First-principles data

Formula & Symmetry & Case & Functional & Remark & Result \\
\hline
Mg4Pt2InAl & P-6m2 & - & PBEsol & - & density of states within about 0.2 eV of the Fermi level 0.316 states/eV per atom \\
Nb2MoIr & Fm-3m & - & AM05 & - & density of states within about 0.2 eV of the Fermi level 0.843 states/eV per atom; mean Fermi velocity 4.064 10⁵ m/s \\
La$_4$Bi$_2$AsN$_2$(010) slab & C2/m, monoclinic & film 4.2 angstroms in thickness & r2SCAN+SOC & - & density of states within about 0.2 eV of the Fermi level 0.530 states/eV per atom \\
Ge3Si2C & P3m1 & +1.6% biaxial strain in the (11-20) plane & GFN1-xTB (tight binding) & - & density of states within about 0.2 eV of the Fermi level 0.141 states/eV per atom; energy relative to the unstrained cell 2.391 meV/atom; mean in-plane stress, positive in tension 1.102 GPa \\
Nb$_3$Ta$_2$Mo$_2$ & R$\bar{3}$m, rhombohedral & using the Nb$_3$W$_2$Mo$_2$ cell parameters & PBEsol & - & density of states within about 0.2 eV of the Fermi level 0.855 states/eV per atom \\
Zn$_2$RhCu & P4mm, tetragonal & - & r2SCAN+SOC & - & density of states within about 0.2 eV of the Fermi level 0.390 states/eV per atom \\
MgPd$_2$Cu & Fm$\bar{3}$m, cubic & - & r2SCAN & - & density of states within about 0.2 eV of the Fermi level 0.172 states/eV per atom; mean Fermi velocity 10.09 10⁵ m/s; Drude plasma energy (mean over directions) 5.749 eV; resistivity times mean free path, ρλ (mean over directions) 15.31 10⁻¹⁶ Ω m² \\
LaCuAl2Ga & I4mm & - & rMS-RPBEl & - & density of states within about 0.2 eV of the Fermi level 0.279 states/eV per atom \\
PdAu2 & C2/m & - & LDA & - & density of states within about 0.2 eV of the Fermi level 0.387 states/eV per atom \\
Ag$_3$BiSe$_4$ & P$\bar{4}$3m, cubic & - & PBEsol & - & density of states within about 0.2 eV of the Fermi level 0.601 states/eV per atom; shear modulus (Hill average) 8.54 GPa; Young's modulus (Hill average) 24.35 GPa; elastic constant C11 60.90 GPa; elastic constant C12 51.45 GPa; elastic constant C44 12.68 GPa \\
TaNb$_2$W$_4$Cr & R$\bar{3}$m, rhombohedral & - & PBEsol & - & density of states within about 0.2 eV of the Fermi level 0.537 states/eV per atom; shear modulus (Hill average) 104.5 GPa; Young's modulus (Hill average) 276.5 GPa; elastic constant C11 390.2 GPa; elastic constant C12 190.5 GPa; elastic constant C13 198.3 GPa \\
AgNiCuAl & Pmmm & - & revTPSS & - & density of states within about 0.2 eV of the Fermi level 0.420 states/eV per atom; mean Fermi velocity 6.066 10⁵ m/s \\
Ti$_3$IrRh$_2$ & P4/mmm, tetragonal & - & PBEsol+SOC & - & density of states within about 0.2 eV of the Fermi level 1.135 states/eV per atom \\
TiV & Pm$\bar{3}$m, cubic & - & PBEsol & not the ground state; doubtful & density of states within about 0.2 eV of the Fermi level 2.203 states/eV per atom; mean Fermi velocity 3.166 10⁵ m/s \\
TiZrCN & R3m & -1.6% uniaxial strain along [1-100] & PBEsol & - & density of states within about 0.2 eV of the Fermi level 0.300 states/eV per atom; mean Fermi velocity 6.648 10⁵ m/s; energy relative to the unstrained cell 3.778 meV/atom; uniaxial stress, positive in tension -6.989 GPa \\
Mg$_2$AuAg & - & thin film exposing the (110) face, thickness t ≈ 9 Å & PBEsol & - & density of states within about 0.2 eV of the Fermi level 0.345 states/eV per atom \\
Ta$_2$HfC$_3$ & Immm, orthorhombic & - & r2SCAN & - & density of states within about 0.2 eV of the Fermi level 0.262 states/eV per atom; Drude plasma energy (mean over directions) 6.823 eV; resistivity times mean free path, ρλ (mean over directions) 9.512 10⁻¹⁶ Ω m² \\
C49-TiSi$_2$ & - & - & AM05 & - & density of states within about 0.2 eV of the Fermi level 0.261 states/eV per atom \\
Sc$_2$OS$_2$ & P4/nmm, tetragonal & +2.4% (001) biaxial strain & PBEsol & - & density of states within about 0.2 eV of the Fermi level 0.202 states/eV per atom; energy relative to the unstrained cell 12.44 meV/atom; mean in-plane stress, positive in tension 4.831 GPa \\
Ca$_2$Ag(110) slab & Pnma, orthorhombic & film 3.5 angstroms in thickness & r2SCAN+SOC & doubtful & density of states within about 0.2 eV of the Fermi level 0.761 states/eV per atom \\
Au$_4$SnSb & P4/mmm, tetragonal & - & LDA & - & density of states within about 0.2 eV of the Fermi level 0.324 states/eV per atom \\
V$_2$CrMn & Fm$\bar{3}$m, cubic & - & PBEsol+SOC & - & density of states within about 0.2 eV of the Fermi level 0.640 states/eV per atom \\
V$_6$IrCo & I4/mmm, tetragonal & - & r2SCAN & - & density of states within about 0.2 eV of the Fermi level 0.888 states/eV per atom; spin polarisation near the Fermi level 32.78 %; largest spin moment on one atom 1.483 μB \\
MgSc$_2$Rh & P4mm, tetragonal & under 6 GPa pressure & revTPSS & doubtful: the cell isn't fully relaxed & density of states within about 0.2 eV of the Fermi level 1.349 states/eV per atom; mean Fermi velocity 1.767 10⁵ m/s; largest spin moment on one atom 0.002 μB \\